DFT results

We ran GGA-PBEsol on rhombohedral HfRu₂Al intermetallic (space group R-3m, #166) and found that its D(E) averaged from about 0.4 eV below to about 0.4 eV above E_F is 0.806 states/eV per atom and its ω_max(Γ) of the simulation cell is 292.3 cm-1. We ran DFT-LDA on orthorhombic CaTi₃Bi₄ intermetallic (space group Fmmm, #69) and found that its D(E) averaged from about 0.4 eV below to about 0.4 eV above E_F is 0.571 states/eV per atom.